{"compound": "L10 PdPt", "method": "PBEsol", "remark": "doubtful", "alloy formation energy referenced to the Fm-3m phases of palladium and platinum [meV atom⁻¹]": -32.80}